At the r²SCAN+U level, monoclinic Ba1 Cl2 Cu2 O6 Te2 in P2$_1$ shows an absolute local spin moment on Cu including SOC of 0.69 Bohr magnetons.

At the r²SCAN level, trigonal Al1 Ir1 La1 O6 in P$\bar{3}$1c shows an absolute local spin moment on Ir including SOC of 1.06 Bohr magnetons and an absolute local spin moment on O including SOC of 0.16 Bohr magnetons.

According to r²SCAN, Li3PuTi2S6 in C2/m has an absolute local spin moment on Pu including SOC of 4.33 Bohr magnetons and an absolute local spin moment on Ti including SOC of 0.84 Bohr magnetons.

According to r²SCAN, AgZn2WO6 in C2/m has an absolute local spin moment on Ag including SOC of 0.42 Bohr magnetons.